Formula & Symmetry & Functional & E$_{form}$ [eV per atom] \\
\hline
Cs$_{3}$ErP$_{2}$O$_{8}$ & P$\bar{3}$m1 & r2SCAN & -2.80 \\
AlYSn2 & I4/mmm & PBEsol & -0.46 \\
ZnAl$_{5}$Ag$_{12}$ & P$\bar{6}$2m & PBEsol & -0.12 \\
FrLi2Cl3 & Pbcn & r²SCAN+rVV10 & -2.18 \\